Calculated properties

At the r2SCAN0 level, MnGeO3 in Pbca shows a volume of the conventional unit cell (80 atoms) of 965.6 Å³. At the r²SCAN level, BaAgAs in P63/mmc shows a volume of the conventional unit cell of 167.0 Å³ and a number of atoms in the cell of 6.